Simulation summary

The (11-20) surface of NaRhSe2 [R-3m] (7.6 Å film) was studied in HSE06, where its surface electron affinity equals 3.9 eV.
Within HSE06, the (11-20) face of Cs4ZnAs2 [R-3m] (15.4 Å film) is found to have a surface electron affinity of 1.7 eV.
The (010) face of Pb4O2SBr2 [C2/m] (4.1 Å film) was studied in LDA, where its surface electron affinity equals 3.1 eV.
Within r2SCAN+rVV10, the (10-10) face of Ge3Te2Se [P3m1] (terminated by a half layer of GeSe over GeTe, from the bulk band edges) is found to have a surface electron affinity of 4.1 eV.
Within PBEsol, the (101) face of tetragonal strontium tungstate (4.9 Å film) is found to have a surface electron affinity of 2.0 eV.
The (01-18) face of nickel carbonate (NiCO3) [R-3c] (terminated by O over NiCO, from the bulk band edges) was studied in HSE06, where its surface electron affinity equals 2.7 eV.
The (110) face of CuRhSiS4 [Imma] (terminated by a half layer of Cu over 2 S, from the bulk band edges) was studied in HSE06, where its surface electron affinity equals 4.3 eV.
Within HSE06, the (210) face of CsBC3BrF9 [P213] (terminated by F (out of CsBF2) over F (out of CF4), CF (out of C2F), F (out of 4 F), F, C, F (out of BF), B (out of BF), CsBr2F2, F, CF, 3 F (out of 4 F), C (out of C2F), CF3 (out of CF4), CsBF2, C2F2, CsBF (out of CsBF2) and CF4, from the bulk band edges) is found to have a surface electron affinity of 1.0 eV.
The (11-20) face of Th2N2Se [P-3m1] (6.0 Å film) was studied in PBEsol, where its surface electron affinity equals 2.5 eV.
The (001) face of BaPt2S3 [P41212] (terminated by S (out of BaS3) over 2 Pt, from the bulk band edges) was studied in r2SCAN, where its surface electron affinity equals 4.4 eV.
The (110) face of MgAlON [Pca21] (terminated by MgO over AlN, from the bulk band edges) was studied in HSE06, where its surface electron affinity equals 1.3 eV.
Within r2SCAN+rVV10, the (001) face of C20H28N4NiO14 [P-1] (terminated by H over H (out of CHO), HN (out of H2N), H (out of H2N), C, CO (out of CHO), H, H and C, from the bulk band edges) is found to have a surface electron affinity of 1.5 eV.